{"compound": "tetragonal gadolinium dicarbide (GdC2)", "space_group": "I4/mmm, #139", "method": "DFT (r2SCAN)", "resistivity times mean free path along worst axis [×10⁻¹⁶ Ω m²]": 12.8}
{"compound": "Nb2Ru", "space_group": "I4/mmm", "method": "DFT (LDA)", "volume [Å³ per atom]": 16}
{"compound": "monoclinic Ta2Ti3", "space_group": "C2/m, #12", "method": "BEEF-vdW", "density of states within about 0.2 eV of the Fermi level [states/eV per atom]": 1.916}
{"compound": "Ta4Mo", "space_group": "R-3m", "system": "+1.5% uniaxial strain along [11-20]", "method": "EAM (force field)", "lowest optical phonon at the zone centre (negative if imaginary) [cm⁻¹]": 111.9}
{"compound": "cubic boron arsenide (BAs)", "space_group": "F-43m, #216", "system": "chromium hopping between interstitial positions, zinc-blende, net charge 0", "method": "hybrid DFT (HSE06)", "remark": "At the highest saddle the closed shell isn't the lowest electronic state; If the spin changes on the way, to 4 unpaired electrons, the barrier in r2SCAN could be as low as 1.86 eV; If the spin changes on the way, to 4 unpaired electrons, the barrier in HSE06 could be as low as 1.51 eV; If the spin changes on the way, to 2 unpaired electrons, the barrier in r2SCAN in the smaller cell could be as low as 2.58 eV", "migration barrier (in all three dimensions) [eV]": 3.49}
{"compound": "orthorhombic lanthanum gallate", "space_group": "Pnma, #62", "system": "point defect V_Ga", "method": "r2SCAN with HSE06 band edges", "remark": "further charges may be stable", "transition level above valence band (+1/-2) [eV]": 1.25, "transition level below conduction band (+1/-2) [eV]": 4.17, "transition level above valence band (-2/-3) [eV]": 1.34, "transition level below conduction band (-2/-3) [eV]": 4.07}
{"compound": "Cu2ZnSiS4 (010) on a rhombohedral InSe (0001) substrate", "method": "r2SCAN+rVV10", "work of separation [J/m²]": 0.26, "shortest distance across [Å]": 3.45, "interface dipole [eV]": -0.03}
{"compound": "triclinic barium pyrovanadate (Ba2V2O7)", "space_group": "P-1, #2", "method": "DFT (r2SCAN)", "electron density of states mass [m_e]": 18, "effective density of conduction states at 300 K [per cm³]": 1.9e+21, "distance to the next conduction band [eV]": 0.11, "hole mass [m_e]": 5.6, "hole density of states mass [m_e]": 9.1, "effective density of valence states at 300 K [per cm³]": 6.9e+20}